Simulation summary

PBEsol gives Al₂BP₃ in P3m1 a unit cell volume of 104.5 Å³, a number of atoms in the cell of 6 and a volume per atom of 17.42 Å³. mBEEF predicts that MnP-type PdGe in Pnma has a unit cell volume of 126.0 Å³ and a number of atoms in the cell of 8. PET-OMAD-S (machine-learned potential) gives HfZr2WC4 in Cm a unit cell volume of 188.9 Å³ and a number of formula units Z of 2. PET-OMat-S (machine-learned potential) predicts that Sc₂MnFeIr₂Al₂ in P4̄m2 has a unit cell volume of 120.0 Å³ and a number of atoms in the cell of 8. PBEsol gives Ni₅CoSi₂Ge in Amm2 a unit cell volume of 196.3 Å³ and a number of atoms in the cell of 18. r2SCAN+D4 gives Cu₄S₃O in I4̄2m a unit cell volume of 248.5 Å³ and a number of atoms in the cell of 16. PBEsol predicts that ScMn₃Ni₆Cu₆ in R3 has a unit cell volume (hexagonal axes) of 573.6 Å³ and a number of formula units Z of 3. PBEsol gives GaB₂Sb₃ in P3m1 a unit cell volume (6 atoms) of 126.6 Å³. r2SCAN predicts that PtZn in P4/nmm has a unit cell volume (Z = 2) of 58.52 Å³ and a volume per atom of 14.63 Å³. GFN1-xTB (tight binding) gives Sn₇Ge₅ in Cm (remark: doubtful: it relaxed to a cell whose proportions differ from the given one's by over 8%) a unit cell volume (Z = 2) of 487.8 Å³. r2SCAN+D3(BJ) predicts that Bi₂PoSe₂ in R3m has a unit cell volume (hexagonal axes, 15 atoms) of 467.5 Å³. BEEF-vdW gives Sb4TeSe3Cl4 in P3m1 a unit cell volume of 389.1 Å³, a number of atoms in the cell of 12 and a volume per atom of 32.43 Å³. r2SCAN predicts that MgTe in F-43m has a unit cell volume of 270.2 Å³ and a number of formula units Z of 4. rev-vdW-DF2 gives GeIBr2 in C2/m a unit cell volume of 607.2 Å³ and a number of formula units Z of 4. r2SCAN+rVV10 gives KAu₃Po₂ in P3̄m1 a unit cell volume (Z = 1) of 193.0 Å³. PBEsol predicts that Cs₂LiAuF₆ in I4/mmm has a unit cell volume (Z = 2) of 347.2 Å³ and a volume per atom of 17.36 Å³. mBEEF predicts that Ta₄MoSi₃C₈ in P3m1 has a unit cell volume of 198.3 Å³ and a number of atoms in the cell of 16. HISS predicts that Sn₂GeSi in C2/m has a unit cell volume of 433.1 Å³ and a number of formula units Z of 4. PBEsol predicts that TaV₄S₈ in C2/m (remark: doubtful: it relaxed to a cell whose proportions differ from the given one's by over 8%) has a unit cell volume of 419.8 Å³ and a number of atoms in the cell of 26. r2SCAN gives ZnBePN3 in Cc a unit cell volume of 216.7 Å³ and a number of formula units Z of 4. r2SCAN gives hexagonal lanthana in P3̄m1 a unit cell volume of 81.90 Å³ and a number of formula units Z of 1. r2SCAN+rVV10 gives Ba(BrO₃)₂·H₂O in Cc a unit cell volume (Z = 4) of 671.0 Å³. BEEF-vdW predicts that La3Rh4Sn4 in Immm has a unit cell volume of 535.7 Å³ and a number of atoms in the cell of 22. r2SCAN predicts that BaAg₂Sn₂ in I4/mmm has a unit cell volume of 272.2 Å³ and a number of formula units Z of 2. rVV10 predicts that tungsten ditelluride (WTe₂) in R3m has a unit cell volume (hexagonal axes, 9 atoms) of 240.8 Å³. GFN1-xTB (tight binding) gives In8P5As3 in Pm a unit cell volume of 433.5 Å³ and a number of atoms in the cell of 16. r2SCAN predicts that Cu₃GaTe₂I₂ in P4̄m2 has a unit cell volume of 219.3 Å³ and a number of atoms in the cell of 8. MACE-MPA-0 (machine-learned potential) predicts that CaY₂O₄ in Cmcm has a unit cell volume (28 atoms) of 405.6 Å³. r2SCAN predicts that B₇NAs₆ in I4̄m2 has a unit cell volume (Z = 2) of 350.5 Å³. r2SCAN predicts that zinc (Zn) in I4̄3d has a unit cell volume (12 atoms) of 183.3 Å³. PET-MAD-S 1.6 (machine-learned potential) predicts that AuAg₂Sb in P3̄m1 has a unit cell volume (4 atoms) of 79.99 Å³. SCAN+rVV10 predicts that CdPbSeTe in P3m1 has a unit cell volume (Z = 2) of 287.3 Å³.